{"formula": "VRuAs", "sg": "P-62m", "xc": "r²SCAN", "unit cell volume [Å³]": 131.6, "number of formula units Z": 3}
{"formula": "Mo3ReS8", "sg": "Pmm2", "xc": "PBE+D3(BJ)", "unit cell volume (Z = 1) [Å³]": 206.1}
{"formula": "monoclinic titanium nickel nitride Ti6Ni2N", "sg": "C2/m", "xc": "GGA-PBEsol", "unit cell volume [Å³]": 246.4, "number of atoms in the cell": 18}
{"formula": "orthorhombic europium rhodium hydride EuRh5H2", "sg": "Cmmm", "xc": "r²SCAN", "volume of the unit cell [Å³]": 213.6, "number of formula units Z": 2}
{"formula": "triclinic (C6H10N2)Br2", "sg": "P-1", "xc": "r2SCAN+rVV10", "unit cell volume [Å³]": 208.6, "number of atoms in the cell": 20}
{"formula": "hexagonal tin silicide SnSi2", "sg": "P6422", "xc": "vdW-DF3-opt1", "unit-cell volume (9 atoms) [Å³]": 193.0}
{"formula": "tetragonal Mn2NiZn intermetallic", "sg": "P4/mmm", "xc": "PET-OMat-S (machine-learned potential)", "volume of the conventional unit cell [Å³]": 52.22, "number of formula units Z": 1}
{"formula": "tetragonal Cu2ZnGe5P8", "sg": "P-4", "xc": "r2SCAN+rVV10", "volume of the unit cell (16 atoms) [Å³]": 306.1}